DFT results

We ran r2SCAN+rVV10 on AgV2S4 (P3m1) and found that its layer thickness between outermost nuclei is 10.16 Å, its layer strain when freed is 0.0 %, its layer spacing in the crystal is 13.18 Å and its shortest contact between layers is 3.51 Å.
We ran r2SCAN+rVV10 on rhombohedral TaS2 (R-3m, rhombohedral) and found that its layer thickness between outermost nuclei is 3.04 Å, its layer strain when freed is 0.0 %, its layer spacing in the crystal is 6.03 Å and its shortest contact between layers is 3.51 Å.